Simulation summary

GeAsSe [Pnna, no. 52], carriers: electrons | HSE06 | electron mass in HSE06, in the lightest direction: 0.49 mₑ | electron mass in HSE06, in the heaviest direction: 0.51 mₑ | assured density-of-states mass of the electrons in HSE06: 1.19 mₑ | complexity factor of the electrons in HSE06: 4.1 | assured complexity factor of the electrons in HSE06: 3.7 | least vertical distance from the electrons' band to the next, near its edge, in HSE06: 0.03 eV